Computed values

crystal	symmetry	theory	result
hexagonal WVB4	P6/mmm	DFT (r2SCAN)	density 9.33 g/cm³; cohesive energy 6.65 eV/atom; states at Fermi level 0.40 per eV per atom
hexagonal BeCu3Zr2	P63/mmc	DFT (r2SCAN)	density 7.32 g/cm³; energy above competing phases 84 meV/atom; cohesive energy 4.61 eV/atom; states at Fermi level 0.81 per eV per atom
ZrO(SO4)	P4/nmm	DFT (r2SCAN)	density 3.75 g/cm³; energy above competing phases 43 meV/atom; cohesive energy 5.63 eV/atom
K2LiGaN2	Ibam	DFT (r2SCAN)	density 3.39 g/cm³; energy above competing phases 135 meV/atom; cohesive energy 2.88 eV/atom